Computed values

ordered InP₀.₂₅Sb₀.₇₅ (I4̄2m, tetragonal) was studied in LAK, where its unit cell volume equals 551.6 Å³ and its number of atoms in the cell equals 16.
Within HSE06 hybrid DFT, MgZr₃Ir₂NiIn₂ (Amm2, orthorhombic) is found to have a conventional cell volume of 327.1 Å³ and a number of atoms in the cell of 18.
Within r2SCAN meta-GGA, Ca₃Mg₃In₂Ga (P6̄2m, hexagonal) is found to have a unit cell volume (Z = 1) of 236.9 Å³ and a volume per atom of 26.32 Å³.
Hf₃AlO (Cmcm, orthorhombic) was studied in r2SCAN meta-GGA, where its unit cell volume (Z = 4) equals 329.6 Å³ and its volume per atom equals 16.48 Å³.
Within r2SCAN meta-GGA, Sr2Ru4CuSb3 (P-4m2) is found to have a conventional cell volume (10 atoms) of 210.0 Å³ and a volume per atom of 21.00 Å³.
Within PET-MAD-S 1.6 (machine-learned potential), Cs4Li4Te3S (I4mm) is found to have a unit cell volume of 791.8 Å³ and a number of atoms in the cell of 24.
Mg₂NiAl (P6₃/mmc, hexagonal) was studied in PET-OMat-S (machine-learned potential), where its unit cell volume equals 134.9 Å³ and its number of atoms in the cell equals 8.
Within DFT (PBE), Ga₈P₇As (R3, rhombohedral) is found to have a unit cell volume (hexagonal axes) of 951.8 Å³, a number of formula units Z of 3 and a volume per atom of 19.83 Å³.
Within r2SCAN meta-GGA, RbAg₃HgS₂ (P3̄m1, trigonal) is found to have a cell volume V of 210.5 Å³ and a number of formula units Z of 1.
Within r2SCAN meta-GGA, LuIr₂B₂ (Fddd, orthorhombic) is found to have a unit cell volume of 570.4 Å³ and a number of atoms in the cell of 40.
Within r2SCAN meta-GGA, CoPt₂Ni₃Si₆ (P4mm, tetragonal) is found to have a volume of the unit cell of 150.0 Å³ and a number of formula units Z of 1.
α-BaAlF₅ was studied in r2SCAN meta-GGA, where its cell volume V equals 375.5 Å³ and its number of formula units Z equals 4.
Within DFT (PBEsol), MgLaCuZn (Imm2, orthorhombic) is found to have a unit cell volume of 163.0 Å³ and a number of atoms in the cell of 8.
Within vdW-DF3-opt2, IrRu₃O₈ (Immm, orthorhombic) is found to have a volume of the unit cell of 253.1 Å³, a number of atoms in the cell of 24 and a volume per atom of 10.55 Å³.
half-Heusler ScPtSb was studied in DFT (PBEsol), where its unit cell volume equals 251.5 Å³ and its number of formula units Z equals 4.
Within DFT (PBEsol), NaHSe (Ama2, orthorhombic) is found to have a conventional cell volume of 297.2 Å³, a number of formula units Z of 4 and a volume per atom of 24.77 Å³.